{"compound": "AuPd3Ca2", "space_group": "R-3m, rhombohedral", "method": "r2SCAN", "worst-axis ρ_0λ [×10⁻¹⁶ Ω m²]": 19.7}
{"compound": "Y7In3C2", "space_group": "Cmmm", "method": "r2SCAN", "worst-axis ρ_0λ [×10⁻¹⁶ Ω m²]": 50.8}
{"compound": "Rb2NaC2O6", "space_group": "R-3m, rhombohedral", "method": "r2SCAN", "worst-axis ρ_0λ [×10⁻¹⁶ Ω m²]": 194, "transport spin polarisation [%]": -100}
{"compound": "Au2CaSb2", "space_group": "P2_1/m, monoclinic", "method": "r²SCAN+rVV10", "worst-axis ρ_0λ [×10⁻¹⁶ Ω m²]": 97.7}
{"compound": "RhNb6Ta5", "space_group": "Cmmm, orthorhombic", "method": "r2SCAN", "worst-axis ρ_0λ [×10⁻¹⁶ Ω m²]": 10.7}
{"compound": "Sc2ZrTe4", "space_group": "C2/m", "method": "r²SCAN+rVV10", "worst-axis ρ_0λ [×10⁻¹⁶ Ω m²]": 79.8}
{"compound": "Al8Cu4Lu", "space_group": "I4/mmm, tetragonal", "method": "r2SCAN", "worst-axis ρ_0λ [×10⁻¹⁶ Ω m²]": 17.8}
{"compound": "La3P2", "space_group": "R-3m, rhombohedral", "method": "r²SCAN+rVV10", "worst-axis ρ_0λ [×10⁻¹⁶ Ω m²]": 276}
{"compound": "Mo5V6Ge", "space_group": "Immm, orthorhombic", "method": "r2SCAN", "worst-axis ρ_0λ [×10⁻¹⁶ Ω m²]": 15.4}
{"compound": "AgGdSi", "space_group": "P-62m, hexagonal", "method": "r2SCAN", "worst-axis ρ_0λ [×10⁻¹⁶ Ω m²]": 198}